Computed values

With DFT (r2SCAN), we obtain for Sr2CaPd8Pt in R-3m an E_hull of 30 meV per atom, a cohesive energy of 4.25 eV/atom, a Fermi-level density of states of 0.73 per eV per atom, a band value of the electronic specific heat coefficient of 20.8 mJ/(mol K²), a crystal density of 9.19 g/cc and a ΔEf with SOC of -0.562 eV/atom.
With DFT (r2SCAN), we obtain for Rh3Zn in Cmmm an E_hull of 57 meV per atom, a cohesive energy of 4.61 eV/atom, a Fermi-level density of states of 0.84 per eV per atom, a band value of the electronic specific heat coefficient of 7.92 mJ/(mol K²) and a crystal density of 11.39 g/cc.
With DFT (PBEsol), we obtain for NaAlSi in P4/nmm an entropy at 298.15 K of 84.63 J/(mol K).
With PBEsol+DMFT, we obtain for CoNi2 in C2/c a coefficient of the T-linear term in the electronic heat capacity of 77.82 mJ/(mol K²).